## InAsS3 (Pnma), arsenic self-interstitial, in the growth that favours it most
r2SCAN+rVV10 with HSE06 band edges results
ΔEf(q = +3) with the Fermi energy at the VBM: -2.29 eV
ΔEf(q = +2) with the Fermi energy at the VBM: -0.85 eV
ΔEf(q = +1) with the Fermi energy at the VBM: 0.59 eV

## Mo3Ta3N4 (P4mm), (101)-oriented surface, TaMo termination above 2 N
r2SCAN results
WF: 4.6 eV

## As-for-Ge/Si substitution at the C49-phase TiSi2(010)/Si0.5Ge0.5(001) interface, 1.62×10¹⁴ per cm²
r2SCAN results
remark: an idealized interface; this method failed its lab check
dopant energy on the Si sublattice deep inside Si0.5Ge0.5, relative to the primary interface site: 1.62 eV
dopant energy on the Ge sublattice deep inside Si0.5Ge0.5, relative to the primary interface site: 1.55 eV
energy at the Ge site in the sixth atomic layer of Si0.5Ge0.5 relative to the main interface site: 1.42 eV
relative energy ΔE at the substitutional Si site in the third atomic layer of Si0.5Ge0.5 (main interface site taken as zero): 1.10 eV
energy on the Si site in the first atomic layer of Si0.5Ge0.5 relative to the main interface site: 0.59 eV
substitutional site energy on the Si site in the first atomic layer of C49-TiSi2, relative to the main interface site: 0.00 eV

## InCrO4 (Cmcm)
r2SCAN+U results
mean atomic volume: 13 Å3/atom